Simulation summary

[r2SCAN+rVV10] NiS5Ta in Cmcm: states at the Fermi level per eV per atom of its element (Ni 3d) = 0.14, states at the Fermi level per eV per atom of its element (Ta 5d) = 0.046, states at the Fermi level per eV per atom of its element (S 3p) = 0.25
[DFT-r2SCAN] LaScNi4 in F-43m: states at the Fermi level per eV per atom of its element (La 5d) = 0.24, states at the Fermi level per eV per atom of its element (La 4f) = 0.051, states at the Fermi level per eV per atom of its element (Sc 3d) = 0.34, states at the Fermi level per eV per atom of its element (Ni 3d) = 0.29